Calculated properties

Q: What does r2SCAN+rVV10 give for CuMnO₃ [#2]?
A: The computed band gap is 0.17 eV.

Task: estimate the PBEsol result for NaNbSe₂ [#194].
Answer: computed band gap 0.47 eV

Q: What does r2SCAN give for AuZrN₂ [#194]?
A: The computed band gap is 0.00 eV.

Q: What does optB86b-vdW give for 1T-Nb2CS2 [P-3m1]?
A: The computed band gap is 0.00 eV.
Experiment gives Nb2CS2 (MXene) a band gap of 0 eV (a metal, no gap).

Task: estimate the HSE06@PBE result for PbGePBr [#31] (-1% biaxial strain in the (010) plane).
Answer: computed band gap 0.75 eV

Task: estimate the PBEsol result for Li₂PtZn [#216].
Answer: computed band gap 0.00 eV

Q: What does HSE06 give for CaMn₂Sb₂ [#164]?
A: The computed band gap is 0.99 eV.

Task: estimate the r2SCAN result for RbGa₇ [#166].
Answer: computed band gap 0.00 eV